Simulation summary

Task: estimate the MACE-MPA-0 (machine-learned potential) result for TaTiN2 (Pmm2, No. 25).
Answer: cell volume V 41.34 Å³, number of formula units Z 1 and volume per atom 10.34 Å³

Q: What does r2SCAN give for WRhPt (Imm2)?
A: The unit-cell volume is 88.38 Å³ and the number of formula units Z is 2.

Q: What does MACE-MPA-0 (machine-learned potential) give for Mn3Fe3Zr2N2 (P-4m2)?
A: The unit cell volume is 117.0 Å³ and the number of atoms in the cell is 10.

Task: estimate the PBEsol result for Ti2HfIn (Cmmm).
Answer: unit-cell volume (8 atoms) 150.9 Å³ and volume per atom 18.86 Å³

Q: What does r²SCAN+rVV10 give for cubic antiperovskite Mg3PN?
A: The unit cell volume is 71.20 Å³ and the number of formula units Z is 1.

Q: What does SCAN+rVV10 give for Li2BaS2 (I4/mmm, No. 139)?
A: The cell volume V (10 atoms) is 200.1 Å³.

Task: estimate the HSE03 result for PdCuGa2 (P4/mmm).
Answer: cell volume V 56.90 Å³ and number of formula units Z 1

Task: estimate the rVV10 result for sulfur dioxide (SO2) (Aea2, No. 41).
Answer: cell volume V (Z = 4) 201.2 Å³ and volume per atom 16.76 Å³

Task: estimate the PET-OMAD-S (machine-learned potential) result for InGa2As3 (I-4m2, No. 119).
Answer: volume of the conventional unit cell (Z = 2) 294.0 Å³

Task: estimate the r2SCAN result for Na5H4F (R-3m, No. 166).
Answer: volume of the conventional unit cell (hexagonal axes) 397.1 Å³ and number of atoms in the cell 30

Q: What does vdW-DF3-opt1 give for Hf2Zn2Sn (Cmmm, No. 65)?
A: The unit-cell volume (Z = 2) is 179.8 Å³ and the volume per atom is 17.98 Å³.

Task: estimate the r²SCAN+rVV10 result for Ti5Te4 (I4/m, No. 87).
Answer: unit cell volume 403.7 Å³, number of atoms in the cell 18 and volume per atom 22.43 Å³

Q: What does r2SCAN give for Sr3MgV2O9 (P-3m1)?
A: The unit-cell volume (15 atoms) is 173.8 Å³.

Q: What does LDA give for zinc-blende aluminum arsenide?
A: The volume of the unit cell (Z = 4) is 179.9 Å³.

Task: estimate the PBE result for ScCrZrO5 (Cmc2_1, No. 36).
Answer: volume of the unit cell (Z = 4) 415.0 Å³

Q: What does PET-OMat-S (machine-learned potential) give for FeCu2Sn4 (I4/mmm, No. 139)?
A: The unit-cell volume is 272.6 Å³ and the number of atoms in the cell is 14.

Q: What does r2SCAN give for Ca2C (Pnma, No. 62)?
A: The volume of the unit cell is 228.6 Å³ and the number of formula units Z is 4.

Q: What does EAM (force field) give for TiWCu6 (Pmm2, No. 25)?
A: The volume of the unit cell is 106.3 Å³ and the number of atoms in the cell is 8.

Q: What does MACE-MPA-0 (machine-learned potential) give for Lu3C2 (P-3m1)?
A: The cell volume (5 atoms) is 96.10 Å³.

Task: estimate the MACE-MPA-0 (machine-learned potential) result for Ge2CdZnO4 (Pm).
Answer: unit cell volume (8 atoms) 120.0 Å³

Q: What does r²SCAN+rVV10 give for Ag2GeTe3 (Imm2, No. 44)?
A: The volume of the unit cell is 369.4 Å³ and the number of atoms in the cell is 12.

Q: What does vdW-DF-cx give for Nb5CN4 (P-6m2, No. 187)?
A: The unit-cell volume is 108.9 Å³ and the number of atoms in the cell is 10.

Q: What does LDA give for SbBSe (R-3m, No. 166)?
A: The cell volume (hexagonal axes, 18 atoms) is 328.5 Å³ and the volume per atom is 18.25 Å³.

Q: What does PBEsol give for lithium fluoride (LiF) (Fm-3m, No. 225)?
A: The unit cell volume (8 atoms) is 64.14 Å³.

Q: What does LDA give for MnMoH (P3m1)?
A: The unit cell volume is 27.20 Å³, the number of atoms in the cell is 3 and the volume per atom is 9.067 Å³.

Task: estimate the r2SCAN result for wurtzite gallium nitride.
Answer: unit cell volume (Z = 2) 45.75 Å³ and volume per atom 11.44 Å³

Q: What does r2SCAN give for Zr2Co2Li (Immm, No. 71)?
A: The volume of the conventional unit cell is 155.8 Å³ and the number of formula units Z is 2.

Q: What does LDA give for Ag2TiN2 (P-3m1, No. 164)?
A: The unit-cell volume is 58.82 Å³, the number of atoms in the cell is 5 and the volume per atom is 11.76 Å³.

Q: What does PBEsol give for Ca2BiAsO6 (Cmc2_1, No. 36)?
A: The unit cell volume is 582.1 Å³, the number of formula units Z is 4 and the volume per atom is 14.55 Å³.

Q: What does PBE give for barium disulfide (BaS2) (C2/c, No. 15)?
A: The unit-cell volume (Z = 4) is 359.0 Å³.

Q: What does HSE06 give for Sr4CdS5 (I4/mmm)?
A: The volume of the unit cell is 522.8 Å³, the number of atoms in the cell is 20 and the volume per atom is 26.14 Å³.

Q: What does r2SCAN give for Au3IrOF4 (P1)?
A: The volume of the conventional unit cell is 386.1 Å³ and the number of formula units Z is 3.